First-principles data

| formula | space group | functional | result |
|---|---|---|---|
| Sb8SeS5Te6 | Pm | rev-vdW-DF2 | unit cell volume 570.5 Å³; number of formula units Z 1 |
| Ba2Y2AgAuSe2Te4 | Amm2 | r²SCAN | unit cell volume (Z = 2) 730.9 Å³ |